{"formula": "BeGeAsP", "sg": "I2₁2₁2₁", "case": "at 600 K", "xc": "r2SCAN", "κL along a in a single 100 nm grain [W/(m·K)]": 8.7, "lattice thermal conductivity along the b axis within a single 100 nm grain [W/(m·K)]": 8.7, "lattice thermal conductivity along the c axis within a single 100 nm grain [W/(m·K)]": 7.4}
{"formula": "orthorhombic Li₂NiO₂", "case": "at 600 K", "xc": "r2SCAN+U", "κL along a in a single 100 nm grain [W/(m·K)]": 20, "lattice thermal conductivity along the b axis within a single 100 nm grain [W/(m·K)]": 5.1, "lattice thermal conductivity along the c axis within a single 100 nm grain [W/(m·K)]": 6.4}
{"formula": "Na₄La₃CeS₈", "sg": "R3̄m", "case": "at 300 K", "xc": "r2SCAN+rVV10", "κL along a in a single 100 nm grain [W/(m·K)]": 3.1, "lattice thermal conductivity along the b axis within a single 100 nm grain [W/(m·K)]": 3.1, "lattice thermal conductivity along the c axis within a single 100 nm grain [W/(m·K)]": 1.1}
{"formula": "Mg₂ZnRuO₆", "sg": "R3", "case": "at 600 K", "xc": "r2SCAN", "κL along a in a single 100 nm grain [W/(m·K)]": 1.6, "lattice thermal conductivity along the b axis within a single 100 nm grain [W/(m·K)]": 1.6, "lattice thermal conductivity along the c axis within a single 100 nm grain [W/(m·K)]": 1.4}
{"formula": "Cu₃TaTe₃S", "sg": "R3m", "case": "at 300 K", "xc": "r2SCAN+rVV10", "κL along a in a single 100 nm grain [W/(m·K)]": 2.7, "lattice thermal conductivity along the b axis within a single 100 nm grain [W/(m·K)]": 2.7, "lattice thermal conductivity along the c axis within a single 100 nm grain [W/(m·K)]": 2.6}
{"formula": "U2ZrS5", "sg": "Pnma", "case": "at 300 K", "xc": "r2SCAN", "κL along a in a single 100 nm grain [W/(m·K)]": 1.1, "lattice thermal conductivity along the b axis within a single 100 nm grain [W/(m·K)]": 2.1, "lattice thermal conductivity along the c axis within a single 100 nm grain [W/(m·K)]": 1.4}
{"formula": "DyCrO3", "sg": "Pnma", "case": "at 600 K", "xc": "r2SCAN+U", "κL along a in a single 100 nm grain [W/(m·K)]": 3.3, "lattice thermal conductivity along the b axis within a single 100 nm grain [W/(m·K)]": 3.1, "lattice thermal conductivity along the c axis within a single 100 nm grain [W/(m·K)]": 3.0}
{"formula": "MgIn₂F₈", "sg": "C2/m", "case": "at 300 K", "xc": "r2SCAN", "κL along a in a single 100 nm grain [W/(m·K)]": 5.1, "lattice thermal conductivity along the b axis within a single 100 nm grain [W/(m·K)]": 3.1, "lattice thermal conductivity along the c axis within a single 100 nm grain [W/(m·K)]": 3.0}
{"formula": "IrSiTe", "sg": "P2₁/c", "case": "at 300 K", "xc": "r2SCAN", "κL along a in a single 100 nm grain [W/(m·K)]": 9.8, "lattice thermal conductivity along the b axis within a single 100 nm grain [W/(m·K)]": 13, "lattice thermal conductivity along the c axis within a single 100 nm grain [W/(m·K)]": 11}
{"formula": "barium aluminum tantalate (Ba₂AlTaO₆)", "sg": "R3̄m", "case": "at 600 K", "xc": "r2SCAN", "κL along a in a single 100 nm grain [W/(m·K)]": 2.2, "lattice thermal conductivity along the b axis within a single 100 nm grain [W/(m·K)]": 2.2, "lattice thermal conductivity along the c axis within a single 100 nm grain [W/(m·K)]": 2.5}
{"formula": "Rb₂Cd(SeO₃)₂", "sg": "R3̄m", "case": "at 300 K", "xc": "r2SCAN", "κL along a in a single 100 nm grain [W/(m·K)]": 1.4, "lattice thermal conductivity along the b axis within a single 100 nm grain [W/(m·K)]": 1.4, "lattice thermal conductivity along the c axis within a single 100 nm grain [W/(m·K)]": 0.81}
{"formula": "BaFe2(P2O7)2", "sg": "P-1", "case": "at 300 K", "xc": "r2SCAN+U", "κL along a in a single 100 nm grain [W/(m·K)]": 2.5, "lattice thermal conductivity along the b axis within a single 100 nm grain [W/(m·K)]": 2.4, "lattice thermal conductivity along the c axis within a single 100 nm grain [W/(m·K)]": 2.1}
{"formula": "MgZn₂S₃", "sg": "Imm2", "case": "at 600 K", "xc": "r2SCAN", "κL along a in a single 100 nm grain [W/(m·K)]": 4.8, "lattice thermal conductivity along the b axis within a single 100 nm grain [W/(m·K)]": 3.6, "lattice thermal conductivity along the c axis within a single 100 nm grain [W/(m·K)]": 3.6}
{"formula": "MnIn₂SeS₃", "sg": "P1", "case": "at 600 K", "xc": "r2SCAN+rVV10", "κL along a in a single 100 nm grain [W/(m·K)]": 1.4, "lattice thermal conductivity along the b axis within a single 100 nm grain [W/(m·K)]": 1.4, "lattice thermal conductivity along the c axis within a single 100 nm grain [W/(m·K)]": 1.9}
{"formula": "CaBi2S4", "sg": "Pnma", "case": "at 300 K", "xc": "r2SCAN+rVV10", "κL along a in a single 100 nm grain [W/(m·K)]": 0.91, "lattice thermal conductivity along the b axis within a single 100 nm grain [W/(m·K)]": 2.0, "lattice thermal conductivity along the c axis within a single 100 nm grain [W/(m·K)]": 0.77}
{"formula": "gallium orthoarsenate (GaAsO₄)", "sg": "I4₁md", "case": "at 300 K", "xc": "r2SCAN", "κL along a in a single 100 nm grain [W/(m·K)]": 7.9, "lattice thermal conductivity along the b axis within a single 100 nm grain [W/(m·K)]": 7.9, "lattice thermal conductivity along the c axis within a single 100 nm grain [W/(m·K)]": 12}
{"formula": "antiferroelectric orthorhombic lead hafnate", "case": "at 300 K", "xc": "r2SCAN", "κL along a in a single 100 nm grain [W/(m·K)]": 1.0, "lattice thermal conductivity along the b axis within a single 100 nm grain [W/(m·K)]": 1.2, "lattice thermal conductivity along the c axis within a single 100 nm grain [W/(m·K)]": 1.2}
{"formula": "SrCa₂S₃", "sg": "Immm", "case": "at 300 K", "xc": "r2SCAN", "κL along a in a single 100 nm grain [W/(m·K)]": 6.5, "lattice thermal conductivity along the b axis within a single 100 nm grain [W/(m·K)]": 6.1, "lattice thermal conductivity along the c axis within a single 100 nm grain [W/(m·K)]": 4.4}
{"formula": "MnP₄O₁₁", "sg": "P2₁/c", "case": "at 300 K", "xc": "r2SCAN+U", "lattice thermal conductivity along the b axis within a single 100 nm grain [W/(m·K)]": 1.1}
{"formula": "Zn2TeSe", "sg": "Cm", "case": "at 600 K", "xc": "r2SCAN+rVV10", "κL along a in a single 100 nm grain [W/(m·K)]": 2.7, "lattice thermal conductivity along the b axis within a single 100 nm grain [W/(m·K)]": 3.2, "lattice thermal conductivity along the c axis within a single 100 nm grain [W/(m·K)]": 2.9}
{"formula": "LaAs2P3", "sg": "P21/m", "case": "at 600 K", "xc": "r2SCAN", "κL along a in a single 100 nm grain [W/(m·K)]": 0.61, "lattice thermal conductivity along the b axis within a single 100 nm grain [W/(m·K)]": 1.4, "lattice thermal conductivity along the c axis within a single 100 nm grain [W/(m·K)]": 1.2}
{"formula": "CuPt3O8", "sg": "R-3m", "case": "at 600 K", "xc": "r2SCAN+rVV10", "remark": "metallic, and in good metals electrons carry most of the heat; the lattice part leaves out scattering by electrons, so may be too high", "κL along a in a single 100 nm grain [W/(m·K)]": 17, "lattice thermal conductivity along the b axis within a single 100 nm grain [W/(m·K)]": 17, "lattice thermal conductivity along the c axis within a single 100 nm grain [W/(m·K)]": 1.3}
{"formula": "Ca₂VN₃", "sg": "C2/c", "case": "at 600 K", "xc": "r2SCAN", "κL along a in a single 100 nm grain [W/(m·K)]": 2.0, "lattice thermal conductivity along the b axis within a single 100 nm grain [W/(m·K)]": 1.7, "lattice thermal conductivity along the c axis within a single 100 nm grain [W/(m·K)]": 1.9}
{"formula": "K₃GeO₃(NH₂)", "sg": "P1̄", "case": "at 300 K", "xc": "r2SCAN", "κL along a in a single 100 nm grain [W/(m·K)]": 1.4, "lattice thermal conductivity along the b axis within a single 100 nm grain [W/(m·K)]": 1.5, "lattice thermal conductivity along the c axis within a single 100 nm grain [W/(m·K)]": 1.2}